compound; symmetry; case; method; remark; result
TlTaS3; Pnma, orthorhombic; N_S center, 4c site (0.48, 0.25, 0.1); r²SCAN with HSE06 band edges; further charges may be stable; "E(0/−) - E_VBM 0.06 eV; E_CBM - E(0/−) 1.03 eV"
langbeinite-type K2Mn2(SO4)3; -; -; r²SCAN+U; -; T_CW -19 K
KHf2N3(0001) slab; P63/mmc, hexagonal; -; r2SCAN; may be polar; surface energy σ 2.10 J/m^2
C13H17NO4S; P21, monoclinic; -; r²SCAN+rVV10; -; "electron effective mass at 6° from the a axis 17 m_e; electron m* (∥ b) 20 m_e"